First-principles data

formula; space group; case; method; remark; result; experiment
KNa2CeI6; R3; -; HSE06; -; size of the largest magnetic moment inside any cerium atomic sphere 1.01 Bohr magnetons; -
Mn2Pt5Ga; Pbam; -; r2SCAN; -; lowest antisite pair formation energy 0.57 eV; -
zinc monoantimonide; P-1; -; HSE06; -; calculated fundamental gap including spin–orbit effects 0.00 eV; ZnSb (Pbca): band gap 0.56 eV (298 K, from conductivity slope or optical absorption edge, not stated which)
CdBeSe2; Pna21; -; a switching path (energies and Berry phases in r2SCAN); -; intrinsic coercive field 37.0 MV/cm; -
K2LiAlP2; Ibam; Al on Li's site; r2SCAN with HSE06 band edges; -; "number of unpaired electrons (q = +2) 0.00; number of unpaired electrons (q = +1) 1"; -
Mo4FeB3(310) slab; I4/mcm; -; r2SCAN; -; surface formation energy 3.35 J/m^2; -
Ta2RhPt; P4/mmm; -; r2SCAN; -; "interband ε_2 at 0.5 eV 21; interband ε_2 at 0.75 eV 15; interband ε_2 at 1 eV 20; interband ε_2 at 1.25 eV 20; interband ε_2 at 1.5 eV 22; interband ε_2 at 2 eV 32"; -
largely disordered Mg on amorphous ZrO2 with 2 O/nm² between them; -; -; r2SCAN; a learned potential made the glass; work function Φ of the detached electrode 3.636 eV; -
α-quartz SiO2; P3221; Al on Si's site next to As on Si's site; HSE06; -; "metastable ε(0/-1) − E_v 5.62 eV; metastable E_c − ε(0/-1) 2.17 eV; metastable ε(-1/-2) − E_v 5.42 eV; metastable E_c − ε(-1/-2) 2.37 eV"; -
Cu2HgSiSe2S2; Fmm2; -; r2SCAN; -; mass-specific isochoric heat capacity at 298 K 0.316 kJ/(kg K); -
cesium strontium trifluoride; R3c; lattice parameters set to CsBaF3 values; optB88-vdW; -; calculated direct band gap 5.714 eV; -
Ca3CdSe4; P4/mmm; -; r2SCAN+rVV10 shifted to the HSE06 gap; -; "ordinary refractive index at 589 nm 2.75; refractive index n_c at 589 nm 2.73"; -
Rb2TlVSe4; I-42m; -; r2SCAN+rVV10; -; "E above hull 26 meV atom⁻¹; energy of cohesion 3.50 eV/atom; calculated density 4.87 g/cm3; DFT+SOC formation energy -1.020 eV/atom"; -
CdZn4Te4S; Imm2; -; r2SCAN and r2SCAN+rVV10; -; ε(0) 10.3; -
Li23(O2)24; C2/m; -; r2SCAN; the magnetic order is undecided; total magnetic moment per atom 0.35 μB per atom; -
GaAl2PSb2(010) slab; Cm; 4.2 Å thick; r2SCAN; -; surface electron affinity 3.65 eV; -
CdZn4O5; I-4; -; N12; -; formation energy from the elements -1.36 eV/atom; -
GaMoO4F; P4/nmm; at 8 GPa; HSE06; -; lowest q = 0 optical phonon frequency ν_opt (minus sign if imaginary) -120.1 cm⁻¹; -
K(NH3)2NH2; C2221; hole carriers; r2SCAN+SOC; The holes are so heavy that they may hop rather than move in bands, which the calculation assumes; "Seebeck coefficient at 600 K and a carrier concentration of 1e+18 cm⁻³ 809 μV K⁻¹; Seebeck coefficient at 600 K and a carrier concentration of 1e+19 cm⁻³ 611 μV K⁻¹; Seebeck coefficient at 600 K and a carrier concentration of 1e+20 cm⁻³ 412 μV K⁻¹; Seebeck coefficient at 600 K and a carrier concentration of 1e+21 cm⁻³ 213 μV K⁻¹"; -
InGeS3; P-31m; -; GW (G₀W₀@r2SCAN); -; calculated band-gap energy 2.17 eV; -
Nb2PdSe2S4; C2/m; -; r2SCAN+rVV10; -; "energy of exfoliation 23.0 meV/Å^2; E_exf per atom 78 meV atom⁻¹; monolayer DOS at E_F 0.16 per eV per atom; valence–conduction band overlap in the monolayer 0.58 eV; monolayer WF 5.49 eV"; -
Dy5Tl3; P63/mcm; -; r2SCAN; -; "Dy 5d partial density of states at the Fermi level per eV per Dy atom 1.07; Tl 6s partial density of states at the Fermi level per eV per Tl atom 0.019; Tl 6p partial density of states at the Fermi level per eV per Tl atom 0.93"; -
La3InSn4; Fmm2; -; r2SCAN; -; "Drude plasma frequency 1.70 eV; v_F,rms 4.15 ×10⁵ m/s; ρλ 74.9 ×10⁻¹⁶ Ω m²; minimum plasma frequency 1.40 eV; ω_p,max 1.93 eV; product of bulk resistivity and mean free path (ρ_0λ) along the optimal axis 62.6 ×10⁻¹⁶ Ω m²"; -
chalcopyrite CuGaSe2; I-42d; (110) surface, 5.9 Å film; HSE06; -; surface ionization energy 6.05 eV; -